Calculated properties

| crystal | space group | system | functional | thermoelectric power (TEP) at 900 K with doping of 1e+18 per cubic centimetre [μV/K] | thermoelectric power (TEP) at 900 K with doping of 1e+19 per cubic centimetre [μV/K] | thermoelectric power (TEP) at 900 K with doping of 1e+20 per cubic centimetre [μV/K] | thermoelectric power (TEP) at 900 K with doping of 1e+21 per cubic centimetre [μV/K] |
|---|---|---|---|---|---|---|---|
| monoclinic RhTeCl | C2/m | free carriers (electrons) | HSE06 with spin–orbit coupling | -747 | -549 | -352 | -166 |